C22H14 (P2_1, No. 4), Si_C defect, site 2a at 0.45 0.62 0.85; r2SCAN+rVV10 with HSE06 band edges; number of unpaired spins in charge state 0: 0.00; number of unpaired spins in charge state -1: 1
Pmmm KAuO2(011)/Cmcm BaZnOS(110); r2SCAN+rVV10 with HSE06 band edges; VBO (film relative to the substrate): -1.61 eV; CBO (film relative to the substrate): -2.09 eV
Ca2Rh4SbSn3 (P-4m2, No. 115); DFT-r2SCAN; absorptive part of the interband relative permittivity at 0.5 eV: 75; absorptive part of the interband relative permittivity at 0.75 eV: 46; absorptive part of the interband relative permittivity at 1 eV: 36; absorptive part of the interband relative permittivity at 1.25 eV: 33; absorptive part of the interband relative permittivity at 1.5 eV: 25; absorptive part of the interband relative permittivity at 2 eV: 11
Ag4NiO6Te (P-1, No. 2); r2SCAN+U; effective density of states for holes at T = 300 K: 2.1e+20 cm^-3; energy offset ΔE to the next same-spin valence band: 0.02 eV; E_VBM − E_VBM(opposite spin): 0.12 eV